DFT results

## SrTa2O6 in C2/m, +0.5% biaxial strain in the (100) plane
r2SCAN results
mean electron mass: 1.16 electron masses

## YScMg<sub>2</sub> in P4/mmm
r2SCAN results
Curie temperature: 33 K
mean field temperature: 40 K
Curie Weiss temperature: 40 K
magnon bandwidth: 191 meV

## antifluorite-structured Na<sub>2</sub>O (111) covered by Fe (110)
r²SCAN+rVV10 with HSE06 band edges results
electron barrier: 2.46 eV

## Sr<sub>2</sub>GeSe<sub>4</sub> in Ama2
r2SCAN results
static permittivity: 11.3